Calculated properties

Calculations on Ca2LaPt2PdCd3 [Amm2] with LDA (remark: doubtful: it includes the strain energy of another functional's geometry) yield a formation energy of -0.7 eV per atom. With PBE+D3, we obtain for orthorhombic K3SbS4 a formation energy of -1.0 eV per atom. With r²SCAN, we obtain for Ti4N5 [I4/m] a formation energy of -1.7 eV per atom. Calculations on Ni9SiSb2 [P4/mmm] with r²SCAN yield a formation energy of -0.2 eV per atom. Calculations on RbMg4BiSb2 [P4/mmm] with r²SCAN+rVV10 yield a formation energy of -0.5 eV per atom. Calculations on La2EuSi2 [P4/mbm] with r²SCAN yield a formation energy of -0.7 eV per atom. With r²SCAN, we obtain for TaW [Cmme] a formation energy of 0.0 eV per atom. With r²SCAN, we obtain for YAuZn2Ga [I-4m2] a formation energy of -0.5 eV per atom.